| crystal | symmetry | theory | mean distance d$_{avg}$ of the 6 nearest atoms from the Mg site [Å] |
|---|---|---|---|
| PbSn$_2$MgS$_4$ | P2/m | DFT-r2SCAN | 2.741 |